Calculated properties

At the PET-OMAD-S (machine-learned potential) level, HfTeH$_{2}$ (No. 160) shows a unit-cell volume (hexagonal axes, Z = 3) of 158.9 Å³.
At the r2SCAN meta-GGA level, KCdSbBr$_{5}$Cl (No. 1) shows a unit cell volume of 315.0 Å³ and a number of formula units Z of 1.
According to DFT (PBEsol), NaCu$_{2}$ (No. 227) has a conventional cell volume of 361.7 Å³ and a number of atoms in the cell of 24.
At the PET-OMat-S (machine-learned potential) level, Zn$_{6}$SeTe$_{5}$ (No. 156) shows a conventional cell volume of 342.9 Å³ and a number of atoms in the cell of 12.
According to r2SCAN meta-GGA, SrRh$_{6}$SiBi$_{3}$ (No. 187) has a cell volume V (11 atoms) of 203.6 Å³.
According to r2SCAN meta-GGA, SnTe (Pm-3m) has a volume of the conventional unit cell (Z = 1) of 58.50 Å³.
According to PET-OMat-S (machine-learned potential), Al$_{4}$GeSiS$_{10}$ (No. 31) has a volume of the conventional unit cell of 700.6 Å³ and a number of formula units Z of 2.
At the r²SCAN+rVV10 level, ZrPt$_{6}$Si$_{4}$ (No. 187) shows a unit cell volume (Z = 1) of 166.6 Å³.
At the PET-MAD-S 1.6 (machine-learned potential) level, Pb4SSeTe2 (Pmm2) shows a unit cell volume of 253.5 Å³, a number of formula units Z of 1 and a volume per atom of 31.69 Å³.
At the SevenNet-0 (machine-learned potential) level, HfSnO$_{4}$ (No. 113) shows a unit cell volume of 152.4 Å³ and a number of atoms in the cell of 12.
At the PET-OMAD-S (machine-learned potential) level, CsSnBrCl2 (P4/mmm) shows a unit-cell volume of 174.8 Å³ and a number of formula units Z of 1.
According to DFT (PBEsol), ordered Ga$_{0.2}$Al$_{0.8}$P$_{0.2}$As$_{0.8}$ (No. 8) has a cell volume of 445.9 Å³, a number of atoms in the cell of 20 and a volume per atom of 22.30 Å³.
According to r2SCAN meta-GGA, BNGS (No. 150) has a volume of the conventional unit cell (23 atoms) of 328.7 Å³.
At the r2SCAN meta-GGA level, LuSiF7 (P21) shows a conventional cell volume of 215.6 Å³ and a number of formula units Z of 2.
At the HSE03 level, Mg$_{6}$La$_{4}$CuAg (No. 42) shows a cell volume V of 1298 Å³ and a number of formula units Z of 4.
At the r2SCAN meta-GGA level, LaNiO$_{3}$ (No. 74) shows a volume of the unit cell (Z = 4) of 222.4 Å³.
According to DFT (PBEsol), hcp thallium has a unit cell volume (2 atoms) of 57.41 Å³ and a volume per atom of 28.70 Å³.
According to Stillinger-Weber (force field), Cd3ZnTe4 (Pm) has a cell volume V of 259.9 Å³, a number of atoms in the cell of 8 and a volume per atom of 32.49 Å³.
According to GFN1-xTB (tight binding), zirconium disulfide (No. 141) (remark: doubtful: it relaxed to a cell whose proportions differ from the given one's by over 8%) has a cell volume V (12 atoms) of 287.5 Å³.
According to HSE06 hybrid DFT, TiNbSi$_{4}$ (No. 22) has a volume of the unit cell of 339.7 Å³ and a number of atoms in the cell of 24.
According to DFT (PBE), perovskite cesium cadmium fluoride has a unit cell volume of 94.90 Å³, a number of formula units Z of 1 and a volume per atom of 18.98 Å³.
According to r²SCAN+rVV10, Zr2NbMoN4 (Pmm2) has a unit cell volume of 89.23 Å³ and a number of formula units Z of 1.
According to r2SCAN meta-GGA, MgGa2SiN4 (I-42m) has a cell volume (Z = 2) of 175.2 Å³.
At the r2SCAN meta-GGA level, TaAu2 (P4/nmm) shows a cell volume (6 atoms) of 105.5 Å³.
According to PET-OMAD-S (machine-learned potential), Au$_{2}$HgGeS$_{3}$Se (No. 8) has a conventional cell volume (Z = 2) of 363.6 Å³ and a volume per atom of 22.73 Å³.
At the MACE-MPA-0 (machine-learned potential) level, FeNiB (No. 46) shows a conventional cell volume of 107.1 Å³ and a number of formula units Z of 4.
At the PET-OMat-S (machine-learned potential) level, Zn2STe (P3m1) shows a conventional cell volume (4 atoms) of 99.25 Å³ and a volume per atom of 24.81 Å³.
According to DFT (PBEsol), NaIF$_{2}$ (No. 166) has a unit cell volume (hexagonal axes, 12 atoms) of 270.8 Å³.
According to PET-OMAD-S (machine-learned potential), HfMoC (No. 156) has a unit cell volume (Z = 1) of 41.31 Å³.
At the r2SCAN meta-GGA level, BaAgRuO$_{5}$ (No. 74) shows a cell volume V (Z = 4) of 454.4 Å³ and a volume per atom of 14.20 Å³.
At the GFN1-xTB (tight binding) level, wurtzite aluminum phosphide shows a volume of the conventional unit cell of 86.02 Å³, a number of atoms in the cell of 4 and a volume per atom of 21.50 Å³.
According to DFT-LDA, MgZnSi2As4 (I-4) has a conventional cell volume (16 atoms) of 355.2 Å³.